DFT results

Crystal, Symmetry, Theory, Remark, "ω_LO,max [1/cm]"
rhombohedral BiFeO3, R3c, PBEsol+U, -, 575
triclinic Ca2Bi2O5, P-1, DFT (r2SCAN), -, 659
rhombohedral ordered ZnTe0.2Se0.8, R3m, DFT (r2SCAN), -, 243
orthorhombic CdSeO4, Pmn21, DFT (r2SCAN), -, 949
Ba2P2O7, Pnma, DFT (r2SCAN), -, 1173
tetragonal Ga2GeSe, I-42d, DFT (r2SCAN), -, 302
orthorhombic YOF, Pbca, DFT (r2SCAN), -, 595
rhombohedral NiSnO3, R-3, r2SCAN+U and HSE06, -, 665
orthorhombic Cs2Ag2ZrTe4, C222, r2SCAN and r2SCAN+rVV10, -, 237
orthorhombic KCN, Pmmn, DFT (r2SCAN), -, 2143
monoclinic Ba2Ta6O15(TeO3)2, C2/m, DFT (r2SCAN), -, 989
orthorhombic YZnInTe3, Pnma, r2SCAN and r2SCAN+rVV10, -, 207
wurtzstannite Cu2HgGeS4, -, DFT (r2SCAN), -, 392
monoclinic BiInAl2S6, C2/c, DFT (r2SCAN), -, 497
trigonal Ba3TeS2, P-3m1, r2SCAN and r2SCAN+rVV10, -, 237
orthorhombic BaCaMgAsP, Cmc21, r2SCAN and r2SCAN+rVV10, -, 360
cubic RhAsSe, P213, DFT (r2SCAN), -, 290
Mg3N2, P63/mmc, DFT (r2SCAN), -, 731
monoclinic MnP2O8, C2/c, r2SCAN+U and HSE06, -, 1257
rhombohedral Ba2Hf7O16, R-3, DFT (r2SCAN), -, 709
orthorhombic Ba(NH3)(BH4)2, Pnma, DFT (r2SCAN), -, 3574
tetragonal Ag2MnF6, P42/mnm, r2SCAN+U and HSE06, has imaginary modes, 638
monoclinic NiGa2Cl8, C2/c, r2SCAN+U+rVV10 and HSE06, -, 436
Zn3V2O8, C2/c, DFT (r2SCAN), -, 987
cubic CaSc2O4, Fd-3m, DFT (r2SCAN), -, 672
triclinic Pb2Mn2CrO9, P-1, r2SCAN+U and HSE06, -, 977
UN2, Fm-3m, DFT (r2SCAN), -, 588
Na2ZnS2, Ibam, DFT (r2SCAN), -, 333
schaurteite (Ca3Ge(SO4)2(OH)6·3H2O), -, DFT (r2SCAN), -, 3623
rhombohedral LiSbF6, R-3, DFT (r2SCAN), -, 700
PrHo3S6, P21/m, DFT (r2SCAN), -, 351
orthorhombic TeO2, Fdd2, DFT (r2SCAN), -, 749